Simulation summary

CuAuRb$_{2}$Te$_{2}$ (C2/m) by DFT (r2SCAN) -> volume of the unit cell (12 atoms) 471.3 Å³
Li$_{2}$Ba$_{2}$CS (P$\bar{6}$m2) by DFT (PBEsol) -> volume of the unit cell (Z = 1) 128.3 Å³
Mo$_{2}$PbMgO$_{8}$ (I$\bar{4}$) by MACE-MPA-0 (machine-learned potential) -> volume of the unit cell 327.6 Å³, number of atoms in the cell 24, volume per atom 13.65 Å³
ScInSe2 (R-3m) by DFT (r2SCAN) -> volume of the unit cell (hexagonal axes) 306.0 Å³, number of atoms in the cell 12
CrPrSe$_{3}$ (Pnma) by DFT (PBE) -> volume of the unit cell (20 atoms) 445.4 Å³, volume per atom 22.27 Å³
distorted inverse spinel lithium copper vanadate by PBE+U -> volume of the unit cell (28 atoms) 301.3 Å³, volume per atom 10.76 Å³
Sn4Te3Se (Pm-3m) by DFT (r2SCAN) -> volume of the unit cell 248.5 Å³, number of atoms in the cell 8, volume per atom 31.06 Å³
Pb$_{3}$Au$_{6}$Nb$_{2}$Ta (Cmmm) by PET-OMAD-S (machine-learned potential) -> volume of the unit cell 474.4 Å³, number of atoms in the cell 24
zinc-blende gallium bismide by DFT (r2SCAN) -> volume of the unit cell 256.6 Å³, number of formula units Z 4, volume per atom 32.07 Å³
Be$_{8}$CuC$_{4}$ (Pm$\bar{3}$m) by r2SCAN+rVV10 -> volume of the unit cell 94.90 Å³, number of atoms in the cell 13
Sn$_{4}$HgCd$_{3}$S$_{4}$ (Cm) by PET-OMat-S (machine-learned potential) (remark: doubtful: the cells may differ in a second way, such as a distortion that only some of them made, so their differences needn't come from the stated change) -> volume of the unit cell 634.2 Å³, number of formula units Z 2
Sr2IrAl (P-6m2) by DFT (r2SCAN) -> volume of the unit cell 137.0 Å³, number of atoms in the cell 4
GaIn$_{2}$FeTe$_{4}$ (C2) by r2SCAN+rVV10 -> volume of the unit cell (16 atoms) 475.2 Å³
NiCo$_{2}$Ru (Cm) by MACE-MPA-0 (machine-learned potential) -> volume of the unit cell (Z = 2) 94.64 Å³
Ga$_{4}$Zn$_{4}$BaCs$_{2}$Sb$_{8}$O$_{32}$ (P$\bar{4}$) by DFT (r2SCAN) -> volume of the unit cell 657.9 Å³, number of formula units Z 1
V2NbCu3 (P4/mmm) by hybrid DFT (HSE06) -> volume of the unit cell (6 atoms) 79.72 Å³
CsCl-type calcium monotelluride by r2SCAN+rVV10 -> volume of the unit cell (Z = 1) 59.18 Å³, volume per atom 29.59 Å³
Ca$_{2}$V$_{2}$O$_{7}$ (calcium pyrovanadate) (P2$_{1}$/c) by r2SCAN+U -> volume of the unit cell (44 atoms) 650.3 Å³, volume per atom 14.78 Å³
PbO (plumbous oxide) (Pmn2$_{1}$) by r2SCAN+rVV10 -> volume of the unit cell (4 atoms) 75.20 Å³, volume per atom 18.80 Å³
FeIrHfB$_{2}$ (I$\bar{4}$m2) by DFT (PBEsol) -> volume of the unit cell (10 atoms) 110.8 Å³
ZnRhLi (Pm) by DFT (PBEsol) -> volume of the unit cell (6 atoms) 77.03 Å³, volume per atom 12.84 Å³
Ti4ZnInP2 (P-6m2) by optB88-vdW -> volume of the unit cell 141.0 Å³, number of formula units Z 1, volume per atom 17.63 Å³
ordered HgTe$_{0.5}$Se$_{0.5}$ (R3m) by r2SCAN+rVV10 -> volume of the unit cell (hexagonal axes, 12 atoms) 382.1 Å³
Zr2VRe (R-3m) by SevenNet-l3i5 (machine-learned potential) -> volume of the unit cell (hexagonal axes, Z = 3) 222.9 Å³, volume per atom 18.58 Å³